formula; space group; functional; remark; result
Dy2B4C; Immm; r²SCAN; -; "elastic stiffness constant C11 357 GPa; elastic stiffness constant C12 35.1 GPa; elastic stiffness constant C13 104 GPa; elastic stiffness constant C22 458 GPa; elastic stiffness constant C23 57.8 GPa; elastic stiffness constant C33 318 GPa"
Ag4AuF; P4/mmm; r²SCAN; -; "elastic stiffness constant C11 161 GPa; elastic stiffness constant C12 68.0 GPa; elastic stiffness constant C13 97.9 GPa; elastic stiffness constant C33 146 GPa; elastic stiffness constant C44 6.0 GPa; elastic stiffness constant C66 8.7 GPa"
SrBr2·6H2O; P321; r2SCAN+rVV10; -; "elastic stiffness constant C11 41.1 GPa; elastic stiffness constant C12 25.4 GPa; elastic stiffness constant C13 13.1 GPa; elastic stiffness constant C33 32.5 GPa; elastic stiffness constant C44 10.4 GPa; elastic stiffness constant C14 -0.8 GPa"
MnZrS4; P2/m; r2SCAN+rVV10; -; elastic stiffness constant C46 -4.1 GPa
BiTi4S8; C2; r²SCAN; -; "elastic stiffness constant C11 130 GPa; elastic stiffness constant C12 26.5 GPa; elastic stiffness constant C13 28.1 GPa; elastic stiffness constant C22 121 GPa; elastic stiffness constant C23 30.0 GPa; elastic stiffness constant C33 70.3 GPa"
TiTaSe4; P2/m; r2SCAN+rVV10; -; "elastic stiffness constant C44 14.8 GPa; elastic stiffness constant C55 14.4 GPa; elastic stiffness constant C66 55.1 GPa; elastic stiffness constant C15 -4.7 GPa; elastic stiffness constant C25 5.0 GPa; elastic stiffness constant C35 -0.1 GPa"
Y4AsTeSe2; P2/m; r2SCAN+rVV10; -; "elastic stiffness constant C11 137 GPa; elastic stiffness constant C12 41.4 GPa; elastic stiffness constant C13 57.0 GPa; elastic stiffness constant C22 137 GPa; elastic stiffness constant C23 58.3 GPa; elastic stiffness constant C33 118 GPa"
VNi4Ir; C2/m; r²SCAN; -; "elastic stiffness constant C44 96.8 GPa; elastic stiffness constant C55 89.5 GPa; elastic stiffness constant C66 114 GPa; elastic stiffness constant C15 45.8 GPa; elastic stiffness constant C25 -34.0 GPa; elastic stiffness constant C35 0.9 GPa"
Sc2Pt2Ga3Sn; Cm; r²SCAN; -; "elastic stiffness constant C11 227 GPa; elastic stiffness constant C12 75.1 GPa; elastic stiffness constant C13 81.4 GPa; elastic stiffness constant C22 212 GPa; elastic stiffness constant C23 119 GPa; elastic stiffness constant C33 154 GPa"
Ca2Pt3Ga; R-3m; r²SCAN; -; "elastic stiffness constant C11 228 GPa; elastic stiffness constant C12 76.3 GPa; elastic stiffness constant C13 77.6 GPa; elastic stiffness constant C33 220 GPa; elastic stiffness constant C44 31.8 GPa; elastic stiffness constant C14 5.0 GPa"
Pt2TiIn; Pmmn; r²SCAN; -; "elastic stiffness constant C44 37.2 GPa; elastic stiffness constant C55 30.3 GPa; elastic stiffness constant C66 51.5 GPa"
C12H11ClN4O; P-1; r2SCAN+rVV10; -; "elastic stiffness constant C44 7.2 GPa; elastic stiffness constant C55 10.3 GPa; elastic stiffness constant C66 12.0 GPa; elastic stiffness constant C14 -4.5 GPa; elastic stiffness constant C15 -4.9 GPa; elastic stiffness constant C16 10.2 GPa"
CaMg5Ag2; Immm; r²SCAN; -; "elastic stiffness constant C44 12.9 GPa; elastic stiffness constant C55 31.9 GPa; elastic stiffness constant C66 29.9 GPa"
ordered Mg0.5Hg0.5Se; Cm; r2SCAN+rVV10 and r2SCAN; -; "elastic stiffness constant C44 19.3 GPa; elastic stiffness constant C55 15.5 GPa; elastic stiffness constant C66 10.9 GPa; elastic stiffness constant C15 2.3 GPa; elastic stiffness constant C25 5.4 GPa; elastic stiffness constant C35 -7.8 GPa"
ordered Hf0.5Zr0.5In; P4/mmm; r²SCAN; -; "elastic stiffness constant C11 152 GPa; elastic stiffness constant C12 84.8 GPa; elastic stiffness constant C13 75.5 GPa; elastic stiffness constant C33 155 GPa; elastic stiffness constant C44 84.5 GPa; elastic stiffness constant C66 62.4 GPa"
KBaPO4; Pnma; r²SCAN; -; "elastic stiffness constant C11 88.6 GPa; elastic stiffness constant C12 43.1 GPa; elastic stiffness constant C13 44.6 GPa; elastic stiffness constant C22 108 GPa; elastic stiffness constant C23 38.4 GPa; elastic stiffness constant C33 102 GPa"
stannite-type Cu2CdGeTe4; -; r2SCAN+rVV10; -; "elastic stiffness constant C11 74.1 GPa; elastic stiffness constant C12 45.3 GPa; elastic stiffness constant C13 45.0 GPa; elastic stiffness constant C33 70.9 GPa; elastic stiffness constant C44 30.8 GPa; elastic stiffness constant C66 31.9 GPa"
Ni6InAs; P4/mmm; r²SCAN; -; "elastic stiffness constant C11 254 GPa; elastic stiffness constant C12 161 GPa; elastic stiffness constant C13 156 GPa; elastic stiffness constant C33 263 GPa; elastic stiffness constant C44 96.3 GPa; elastic stiffness constant C66 98.1 GPa"
CrNi5Sb; P4/mmm; r²SCAN; -; "elastic stiffness constant C11 211 GPa; elastic stiffness constant C12 142 GPa; elastic stiffness constant C13 139 GPa; elastic stiffness constant C33 254 GPa; elastic stiffness constant C44 89.0 GPa; elastic stiffness constant C66 114 GPa"
Nb13In2; P-1; r²SCAN; -; "elastic stiffness constant C44 41.6 GPa; elastic stiffness constant C55 40.7 GPa; elastic stiffness constant C66 43.6 GPa; elastic stiffness constant C14 -1.3 GPa; elastic stiffness constant C15 -1.2 GPa; elastic stiffness constant C16 -0.3 GPa"
LaPtAlSi2; I4mm; r²SCAN; -; "elastic stiffness constant C11 177 GPa; elastic stiffness constant C12 69.5 GPa; elastic stiffness constant C13 85.6 GPa; elastic stiffness constant C33 205 GPa; elastic stiffness constant C44 67.7 GPa; elastic stiffness constant C66 40.5 GPa"
ErMoB4; Pbam; r²SCAN; -; "elastic stiffness constant C44 212 GPa; elastic stiffness constant C55 209 GPa; elastic stiffness constant C66 220 GPa"
Li2HPO3·H2O; P21/c; r2SCAN+rVV10; -; "elastic stiffness constant C11 80.8 GPa; elastic stiffness constant C12 36.7 GPa; elastic stiffness constant C13 19.9 GPa; elastic stiffness constant C22 97.9 GPa; elastic stiffness constant C23 15.5 GPa; elastic stiffness constant C33 38.6 GPa"
AgInGeS4; I-4; r2SCAN+rVV10 and r2SCAN; -; "elastic stiffness constant C11 50.4 GPa; elastic stiffness constant C12 21.8 GPa; elastic stiffness constant C13 34.6 GPa; elastic stiffness constant C33 49.0 GPa; elastic stiffness constant C44 21.0 GPa; elastic stiffness constant C66 15.2 GPa"
Mn2Ge; P63/mmc; r²SCAN; -; "elastic stiffness constant C11 167 GPa; elastic stiffness constant C12 91.8 GPa; elastic stiffness constant C13 20.2 GPa; elastic stiffness constant C33 189 GPa; elastic stiffness constant C44 34.9 GPa"
La3Sn; Pm-3m; r²SCAN; -; "elastic stiffness constant C11 64.5 GPa; elastic stiffness constant C12 29.2 GPa; elastic stiffness constant C44 31.1 GPa"
ordered AgSe0.5S0.5; Cm; r²SCAN; elastically unstable; elastic stiffness constant C46 -12.9 GPa
Ni8Ga; I4/mmm; r²SCAN; -; "elastic stiffness constant C11 368 GPa; elastic stiffness constant C12 93.2 GPa; elastic stiffness constant C13 172 GPa; elastic stiffness constant C33 289 GPa; elastic stiffness constant C44 134 GPa; elastic stiffness constant C66 54.1 GPa"
SiSe2F5; C2/m; r2SCAN+rVV10; -; elastic stiffness constant C46 14.3 GPa
C5H12CuN2O4; P-1; r2SCAN+rVV10; -; "elastic stiffness constant C11 25.4 GPa; elastic stiffness constant C12 11.5 GPa; elastic stiffness constant C13 13.4 GPa; elastic stiffness constant C22 26.8 GPa; elastic stiffness constant C23 13.4 GPa; elastic stiffness constant C33 22.4 GPa"
C2H5N4O3PZn; P21/c; r2SCAN+rVV10; -; "elastic stiffness constant C11 48.1 GPa; elastic stiffness constant C12 18.0 GPa; elastic stiffness constant C13 21.3 GPa; elastic stiffness constant C22 22.0 GPa; elastic stiffness constant C23 12.6 GPa; elastic stiffness constant C33 44.8 GPa"
NaTl2MoF6; Fm-3m; r2SCAN+U; -; "elastic stiffness constant C11 93.6 GPa; elastic stiffness constant C12 28.0 GPa; elastic stiffness constant C44 17.7 GPa"